[rev-vdW-DF2] CdZnBr4 (P2/m): volume of the conventional unit cell = 163.6 Å³, number of atoms in the cell = 6, volume per atom = 27.26 Å³
[DFT-PBEsol] Pb2ZrNbO6 (Fm-3m): volume of the conventional unit cell = 547.6 Å³, number of atoms in the cell = 40
[r2SCAN+rVV10] NiAu4S3 (Pm): volume of the conventional unit cell = 1445 Å³, number of atoms in the cell = 80
[DFT (LDA)] ZrTe2 (R-3m): volume of the conventional unit cell (hexagonal axes, Z = 3) = 259.4 Å³
[DFT-PBE] MgAu2Ga (Fm-3m): volume of the conventional unit cell = 283.0 Å³, number of atoms in the cell = 16
[r2SCANh] Ti5V2O13 (P-1): volume of the conventional unit cell = 414.0 Å³, number of formula units Z = 2, volume per atom = 10.35 Å³
[DFT-r2SCAN] Nd2Co2Ga (Immm): volume of the conventional unit cell = 203.0 Å³, number of formula units Z = 2, volume per atom = 20.30 Å³
[DFT-PBEsol] La2Ni3Pd4 (Fmmm): volume of the conventional unit cell = 594.7 Å³, number of formula units Z = 4
[r2SCAN+U] CuCoInO4 (P2/m): volume of the conventional unit cell = 160.9 Å³, number of formula units Z = 2, volume per atom = 11.49 Å³
[DFT-r2SCAN] YMg5Cu2 (Immm): volume of the conventional unit cell (Z = 2) = 328.2 Å³
[DFT-r2SCAN] Y2Sc5InN8 (P4/mmm): volume of the conventional unit cell = 198.8 Å³, number of formula units Z = 1
[DFT-r2SCAN] Hf2W (C2/m): volume of the conventional unit cell = 237.4 Å³, number of formula units Z = 4, volume per atom = 19.78 Å³
[DFT-r2SCAN] Li7Ba6Cu3MgGe4Si2S24 (P1): volume of the conventional unit cell (47 atoms) = 1087 Å³
[DFT-HSE06] LaRu2SiGeN (I4mm): volume of the conventional unit cell (Z = 2) = 198.3 Å³, volume per atom = 16.53 Å³
[optB86b-vdW] Y2SeTe2 (Amm2): volume of the conventional unit cell = 352.5 Å³, number of formula units Z = 2
[DFT-HSE06] Cs2P4O11 (P21212): volume of the conventional unit cell = 736.4 Å³, number of formula units Z = 2
[DFT-r2SCAN] La2Y4Li5Ag (I4/mmm): volume of the conventional unit cell = 639.5 Å³, number of formula units Z = 2, volume per atom = 26.65 Å³
[DFT-r2SCAN] SnGeSi2O8 (Imm2): volume of the conventional unit cell = 221.9 Å³, number of formula units Z = 2, volume per atom = 9.244 Å³
[SG4] SrCaPtZn (F-43m): volume of the conventional unit cell (Z = 4) = 376.6 Å³, volume per atom = 23.54 Å³
[r2SCAN+D3(BJ)] Te2Se (R3m): volume of the conventional unit cell (hexagonal axes) = 277.8 Å³, number of formula units Z = 3
[r2SCAN+rVV10] NaHf2ZrN4 (R3m): volume of the conventional unit cell (hexagonal axes, 24 atoms) = 295.9 Å³, volume per atom = 12.33 Å³
[WC] ScGaO3 (P63/mmc): volume of the conventional unit cell = 111.9 Å³, number of atoms in the cell = 10
[DFT-PBE] Zr2CSn MAX phase: volume of the conventional unit cell (8 atoms) = 145.4 Å³
[PET-OMat-S (machine-learned potential)] NaKHgTe (F-43m): volume of the conventional unit cell (Z = 4) = 524.4 Å³